Calculated properties

Crystal & Space group & Functional & Remark & Result \\
\hline
Cu$_{3}$O$_{2}$H$_{2}$F$_{4}$ & #14 & DFT-r2SCAN & - & unit cell volume (Z = 2) 211.9 Å³; volume per atom 9.630 Å³ \\
Mn$_{2}$SrBaO$_{6}$ & #187 & DFT-r2SCAN & not the ground state & unit cell volume 131.4 Å³; number of formula units Z 1 \\
Al2NP & Cm & DFT-r2SCAN & - & unit cell volume 234.7 Å³; number of atoms in the cell 16 \\
HfWN2 & P4/mmm & SevenNet-0 (machine-learned potential) & - & unit cell volume (4 atoms) 44.25 Å³; volume per atom 11.06 Å³ \\
Ba2PtO2 & I4/mmm & DFT-r2SCAN & - & unit cell volume (Z = 2) 203.2 Å³ \\
NiSrSb & #194 & r2SCAN+rVV10 & - & unit cell volume (Z = 2) 149.7 Å³ \\
Pt$_{2}$Ni$_{13}$ & #2 & DFT-r2SCAN & - & unit cell volume (15 atoms) 175.8 Å³ \\
P$_{3}$Cl$_{14}$Br & #87 & DFT-HSE06 & - & unit cell volume 1026 Å³; number of formula units Z 2 \\
GaHg$_{3}$Sr & #107 & DFT-HSE06 & - & unit cell volume (Z = 2) 257.1 Å³; volume per atom 25.71 Å³ \\
yttrium phosphate (YPO$_{4}$) & #216 & DFT-r2SCAN & - & unit cell volume 596.9 Å³; number of formula units Z 4 \\
C$_{10}$H$_{12}$N$_{2}$O$_{8}$Se$_{2}$ & #2 & rVV10 & - & unit cell volume (Z = 1) 372.5 Å³ \\
PtZrSSe$_{3}$ & #8 & HSE06+D3 & - & unit cell volume 280.3 Å³; number of atoms in the cell 12 \\